Computed values

the In3AgSb2Te2(001) surface (space group P-4m2) was studied in r²SCAN+rVV10, where its surface energy equals 0.29 J/m².
the Ni2Ge3O8(001) surface (space group C2/m) was studied in r²SCAN+U, where its surface energy equals 0.56 J/m².
The (02-21) facet of sodium metatantalate (NaTaO3) (space group R-3c) was studied in r2SCAN meta-GGA, where its surface energy equals 1.28 J/m².
The (100) surface of MgGa2S4 (space group I-4) was studied in r²SCAN+rVV10, where its surface energy equals 0.79 J/m².
the PtSrGe3(112) surface (space group I4mm) was studied in r2SCAN meta-GGA, where its surface energy equals 0.82 J/m².
the ThFr2I6(0001) surface (space group P-3m1) (13.7 Å film) was studied in DFT (PBEsol), where its surface energy equals 0.04 J/m².